Computed values

When monoclinic Cu₂Co₂TiSnSe₈ (C2/m) is calculated with DFT-PBEsol (remark: doubtful: the cell and its end members may not have kept one structure), the energy of mixing from CuCoSnSe4 and CuCoTiSe4 in the Imma structure is 9.331 meV/atom.